Computed values

PBEsol+DMFT run on tetragonal Co2NiAg in P4mm, no. 99 finished: electronic specific heat coefficient = 81.48 mJ/(mol K²)
PBEsol+DMFT run on trigonal IrCoCu2Al6 in P3m1, no. 156 finished: electronic specific heat coefficient = 5.72 mJ/(mol K²)
PBEsol+DMFT run on tetragonal V7Ru in I4/mmm, no. 139, -4.5% [001] uniaxial strain, lateral dimensions fixed finished: electronic specific heat coefficient = 20.552 mJ/(mol K²)
PBEsol+DMFT run on hexagonal BaPd2Si in P6_3/mmc, no. 194, at the lattice parameters of BaCu2Si finished: electronic specific heat coefficient = 5.716 mJ/(mol K²)
PBEsol+DMFT run on tetragonal Co3CuAl2 in P4mm, no. 99 finished: electronic specific heat coefficient = 41.268 mJ/(mol K²)
PBEsol+DMFT run on orthorhombic CrIrTe in Cmcm, no. 63, P = 2 GPa finished: electronic specific heat coefficient = 3.402 mJ/(mol K²)
PBEsol+DMFT run on tetragonal HfTi2In in P4/mmm, no. 123 finished: electronic specific heat coefficient = 11.472 mJ/(mol K²)
PBEsol+DMFT run on L10 CoPt, uniaxially strained by -2% along [001] finished: electronic specific heat coefficient = 42.96 mJ/(mol K²)